Simulation summary

In3Cu3Sb2 in Pmm2, #25 | GGA-PBE | unit cell volume: 183.9 Å³ | number of atoms in the cell: 8 | volume per atom: 22.98 Å³
CuAuIn2Te4 in I-42m, #121 | r2SCAN+rVV10 | volume of the conventional unit cell: 499.7 Å³ | number of atoms in the cell: 16